First-principles data

Sr3Ca3CuNi4O15 (P1) was studied in r2SCAN, where its cell volume per atom equals 11.9 Å^3/atom.
Within r2SCAN+U, Na3Cr3TiO8 (R-3m) is found to have a cell volume per atom of 10.9 Å^3/atom.
Within r2SCAN, Ba2CuGa5 (Cmcm) is found to have a cell volume per atom of 24.9 Å^3/atom.
CaScCu2Ga2 (P-3m1) was studied in vdW-DF3-opt2, where its cell volume per atom equals 18.0 Å^3/atom.